First-principles data

Formula; Symmetry; Functional; Result
PuKP2S7; P2_1/c; r2SCAN meta-GGA; E_form -1.01 eV/atom
BiSc6P2Te3; C2/m; r2SCAN meta-GGA; "closest Sc–P contact distance 2.59 Å; closest Sc–Te contact distance 2.87 Å; closest Sc–Bi contact distance 2.88 Å"